Calculated properties

crystal & space group & theory & result \\
\hline
PbHg4Se4Te & I-4m2 & MACE-MPA-0 (machine-learned potential) & unit-cell volume 685.0 Å³; number of atoms in the cell 20 \\
SrRh2P4 & I4/mmm & DFT (r2SCAN) & cell volume (14 atoms) 257.7 Å³; volume per atom 18.41 Å³ \\
SrLaTiO4 & I4mm & DFT (r2SCAN) & unit-cell volume 192.6 Å³; number of atoms in the cell 14; volume per atom 13.76 Å³ \\
hexagonal close-packed Mg & - & DFT (r2SCAN) & conventional cell volume 45.16 Å³; number of atoms in the cell 2 \\